Computed values

| Crystal | Symmetry | Method | Result |
|---|---|---|---|
| SnNb2S6 | P-3m1 | rev-vdW-DF2 | unit-cell volume 183.3 Å³; number of atoms in the cell 9 |
| AlB₂PAs₂ | Imm2, no. 44 | r²SCAN | unit-cell volume (Z = 2) 189.4 Å³; volume per atom 15.79 Å³ |
| InSCl | P3m1, no. 156 | r²SCAN+D3(BJ) | unit-cell volume 83.19 Å³; number of atoms in the cell 3; volume per atom 27.73 Å³ |
| BaCa2SbN | P63/mmc | r²SCAN | unit-cell volume (Z = 6) 780.0 Å³ |
| LiCdBSe₃ | Cc, no. 9 | r²SCAN+rVV10 | unit-cell volume 546.5 Å³; number of formula units Z 4 |
| Ba(ClO4)2 | Fddd | r²SCAN+rVV10 | unit-cell volume (88 atoms) 1192 Å³ |
| alpha-GeSe | Pnma, no. 62 | LDA | unit-cell volume (8 atoms) 171.0 Å³ |
| lanthanum iron phosphide (LaFe₂P₂) | I4/mmm, no. 139 | r²SCAN | unit-cell volume (Z = 2) 169.0 Å³ |
| FeCo5 | P2/m | PET-OMat-S (machine-learned potential) | unit-cell volume (Z = 1) 66.07 Å³; volume per atom 11.01 Å³ |
| NiFe₂SiO₆ | C2/m, no. 12 | HSE06 | unit-cell volume (Z = 8) 811.2 Å³ |
| SiC3N4 | Pm | r²SCAN+D3(BJ) | unit-cell volume (Z = 1) 59.15 Å³; volume per atom 7.393 Å³ |
| cubic Hf₃N₄ | I-43d, no. 220 | r²SCAN+rVV10 | unit-cell volume (28 atoms) 298.8 Å³; volume per atom 10.67 Å³ |
| intermetallic CrCo₃ | P6₃/mmc, no. 194 | PBEsol | unit-cell volume 80.46 Å³; number of atoms in the cell 8 |
| In | Pm-3m | LDA | unit-cell volume (1 atom) 26.47 Å³ |
| hafnium titanium oxide (HfTiO₄) | P2₁2₁2, no. 18 | r²SCAN+rVV10 | unit-cell volume (12 atoms) 133.9 Å³ |
| Sn3GeO8 | Pmmm | HSE06 | unit-cell volume 136.2 Å³; number of formula units Z 1 |
| calcium iron palladium oxide (Ca₂FePdO₆) | C2/m, no. 12 | r²SCAN+U | unit-cell volume (Z = 2) 224.8 Å³ |
| indium aluminum nitride (InAlN₂) | P3m1, no. 156 | PBEsol | unit-cell volume 51.66 Å³; number of formula units Z 1; volume per atom 12.92 Å³ |
| NaCl-type GaP | - | PBE | unit-cell volume 137.4 Å³; number of atoms in the cell 8 |
| CsClO4 | I41/amd | HSE06 | unit-cell volume (Z = 4) 468.0 Å³; volume per atom 19.50 Å³ |
| rubidium cobalt zinc hydride (RbCoZnH₆) | P312, no. 149 | r²SCAN | unit-cell volume (9 atoms) 102.3 Å³ |
| hafnium boride (Hf₂B) | R-3m, no. 166 | PET-OMAD-S (machine-learned potential) | unit-cell volume (hexagonal axes) 286.5 Å³; number of atoms in the cell 18 |
| cadmium mercury telluride (Cd₃HgTe₄) | Fmm2, no. 42 | HSE06 | unit-cell volume 1131 Å³; number of atoms in the cell 32; volume per atom 35.35 Å³ |
| CsPS₃ | Immm, no. 71 | HSE06 | unit-cell volume (Z = 4) 660.5 Å³ |